First-principles data

Sr2Fe2MnCoSi4 in C222
functional: DFT-r2SCAN
remark: doubtful: the cell isn't fully relaxed
cell volume V (20 atoms): 352.5 Å³

CrFeCoSn in F-43m
functional: DFT-r2SCAN
remark: doubtful: the cells may be in different spin or electronic states, so their differences needn't come from the stated change
unit cell volume (Z = 4): 231.3 Å³
volume per atom: 14.46 Å³

Zr4Co3Ga in P4/mmm
functional: MACE-MPA-0 (machine-learned potential)
unit cell volume: 135.8 Å³
number of formula units Z: 1

Zr7In3N2 in Cmmm
functional: DFT-r2SCAN
conventional cell volume (Z = 2): 457.7 Å³

NbRu5Si4 in P4/mmm
functional: DFT-HSE06
volume of the conventional unit cell: 128.2 Å³
number of atoms in the cell: 10

Ta2Pt2GaAl in Pm
functional: DFT-r2SCAN
unit cell volume: 437.8 Å³
number of formula units Z: 4

InPS3Se in P1
functional: PET-OMat-S (machine-learned potential)
unit-cell volume (6 atoms): 164.3 Å³

KPb2(CO3)2F in P63/mmc
functional: HSE06+D3
unit-cell volume: 333.4 Å³
number of formula units Z: 2